Computed values

At the r2SCAN+rVV10 level, trigonal Sc2MnCo2Sn (P-3m1) shows a magnetic moment per atom of 0.8 μB per atom.
At the DFT (r2SCAN) level, cubic germania (Ia-3) shows a magnetic moment per atom of 0.0 μB per atom.
At the DFT (r2SCAN) level, MgTa3Fe8 (P3m1) shows a magnetic moment per atom of 1.3 μB per atom.
At the DFT (r2SCAN) level, hexagonal TiMnGe (P-62m) shows a magnetic moment per atom of 0.9 μB per atom.
At the DFT (LDA) level, PtHg2 (P-62m) shows a magnetic moment per atom of 0.0 μB per atom.
At the r2SCAN+U+rVV10 level, triclinic Na2TlTiCl6 (P1) shows a magnetic moment per atom of 0.1 μB per atom.
At the DFT (r2SCAN) level, Gd2Pd2Cd (P4/mbm) shows a magnetic moment per atom of 0.0 μB per atom.
At the DFT (r2SCAN) level, LaY2Ga (P4/mmm) shows a magnetic moment per atom of 0.0 μB per atom.
At the DFT (r2SCAN) level, monoclinic PbBiVO5 (C2/m) shows a magnetic moment per atom of 0.0 μB per atom.
At the hybrid DFT (HSE06) level, trigonal Mo3Co4Sn2 (P-3m1) (strained +2.25% in shear between [1-100] and [0001]) shows a magnetic moment per atom of 0.9 μB per atom.
At the hybrid DFT (HSE06) level, RbZnCrF6 (P312) shows a magnetic moment per atom of 0.3 μB per atom.
According to DFT (r2SCAN), SrCu4Au3O12 (Im-3) has a magnetic moment per atom of 0.0 μB per atom.
According to r2SCAN+D4, molybdenum(VI) oxide-II has a magnetic moment per atom of 0.0 μB per atom.
At the hybrid DFT (HSE06) level, L12 Fe3Ga (Pm-3m) (-1% uniaxial strain along [110]) shows a magnetic moment per atom of 2.0 μB per atom.
According to SCAN, monoclinic Ag2TaSbO6 (C2/c) has a magnetic moment per atom of 0.0 μB per atom.
According to DFT (r2SCAN), jadeite (NaAlSi2O6) has a magnetic moment per atom of 0.0 μB per atom.